Mg4PdAg2 in R-3m by r2SCAN meta-GGA -> interband contribution to ε_2 at 0.5 eV 58, interband contribution to ε_2 at 0.75 eV 42, interband contribution to ε_2 at 1 eV 51, interband contribution to ε_2 at 1.25 eV 35, interband contribution to ε_2 at 1.5 eV 19, interband contribution to ε_2 at 2 eV 7.2
BaPdPtGe2 in I-4m2 by r2SCAN meta-GGA -> interband contribution to ε_2 at 3 eV 6.1, interband contribution to ε_2 at 5 eV 6.3
BaAu2GaSn in P4/nmm by r2SCAN meta-GGA -> interband contribution to ε_2 at 3 eV 7.3, interband contribution to ε_2 at 5 eV 6.4
Mo2RhPd in P4/mmm by r2SCAN meta-GGA -> interband contribution to ε_2 at 3 eV 23, interband contribution to ε_2 at 5 eV 9.0
SnBF4 in P21/c by r2SCAN meta-GGA -> interband contribution to ε_2 at 3 eV 2.3, interband contribution to ε_2 at 5 eV 1.3
HfPd5In4 in P4/mmm by r2SCAN meta-GGA -> interband contribution to ε_2 at 0.5 eV 63, interband contribution to ε_2 at 0.75 eV 40, interband contribution to ε_2 at 1 eV 35, interband contribution to ε_2 at 1.25 eV 24, interband contribution to ε_2 at 1.5 eV 20, interband contribution to ε_2 at 2 eV 10
NbMn2Ga5 in I4/mmm by r2SCAN meta-GGA -> interband contribution to ε_2 at 3 eV 18, interband contribution to ε_2 at 5 eV 15
LaMgPt2P2 in P-3m1 by r2SCAN meta-GGA -> interband contribution to ε_2 at 3 eV 10, interband contribution to ε_2 at 5 eV 7.7